RuIr4Ga5 in P4/mmm by r²SCAN → unit cell volume (10 atoms) 137.4 Å³
sodium tellurate(IV) in P2₁/c, monoclinic by HSE06 → unit cell volume (24 atoms) 352.1 Å³, volume per atom 14.67 Å³
B1 barium monosulfide by PBE0 → unit cell volume (8 atoms) 263.1 Å³
RuSn in Pm-3m by r²SCAN → unit cell volume (2 atoms) 33.02 Å³
Pa₂Co₆C in Fm3̄m, cubic by r²SCAN → unit cell volume 449.3 Å³, number of atoms in the cell 36, volume per atom 12.48 Å³
ScZrGa₂Ge₂ in Amm2, orthorhombic by PET-OMAD-S (machine-learned potential) → unit cell volume 208.4 Å³, number of formula units Z 2, volume per atom 17.37 Å³
CuAu-ordered GaAlAs2 in P-4m2 by r²SCAN+rVV10 → unit cell volume 90.48 Å³, number of formula units Z 1
MgHg₂Cd₂Se₅ in I4̄m2, tetragonal by r²SCAN+rVV10 → unit cell volume (20 atoms) 562.8 Å³
Y₃Ni₂PtIn₃ in P6̄2m, hexagonal by r²SCAN → unit cell volume 186.8 Å³, number of atoms in the cell 9
La2NBr2F in Ibam by r²SCAN → unit cell volume 535.0 Å³, number of formula units Z 4
sphalerite-type cadmium(II) telluride by PBEsol → unit cell volume 273.8 Å³, number of formula units Z 4
LaAu2Ge2 in Fmmm by PBEsol → unit cell volume (Z = 4) 407.3 Å³
Zr₃Au₂In in P4/mmm, tetragonal by PET-OMat-S (machine-learned potential) → unit cell volume 123.7 Å³, number of formula units Z 1
hexagonal zinc monosulfide by CHGNet 0.3.0 (machine-learned potential) → unit cell volume 81.14 Å³, number of formula units Z 2
La2PdTe in R-3m by PBEsol → unit cell volume (hexagonal axes) 359.4 Å³, number of atoms in the cell 12
Ca₃Fe₄Ru₂Si₆ in C2/m, monoclinic by r²SCAN → unit cell volume 491.4 Å³, number of atoms in the cell 30
Er₄Ni₅Ge₆ in Cmc2₁, orthorhombic by PBE → unit cell volume 1070 Å³, number of formula units Z 4
TaNb₄Ru₅ in P2/m, monoclinic by r²SCAN → unit cell volume 158.0 Å³, number of formula units Z 1
Y₂Co₃RuGe₄ in P4̄m2, tetragonal by MS0 → unit cell volume 159.8 Å³, number of formula units Z 1
Ti₂MoNi in P4/mmm, tetragonal by r²SCAN → unit cell volume (Z = 1) 57.84 Å³, volume per atom 14.46 Å³
SrZn₄Ge₃ in P4/mmm, tetragonal by optB88-vdW → unit cell volume (Z = 1) 160.7 Å³, volume per atom 20.09 Å³
Mg₃Hf₄Zr₂ in P1̄, triclinic by HISS → unit cell volume 207.9 Å³, number of atoms in the cell 9
BaCd4Se2S3 in P-4m2 by r²SCAN+rVV10 → unit cell volume (Z = 1) 267.3 Å³
Sb₄SSe₃Te₂ in Cm, monoclinic by SevenNet-0+D3(BJ) (machine-learned potential) → unit cell volume 556.0 Å³, number of formula units Z 2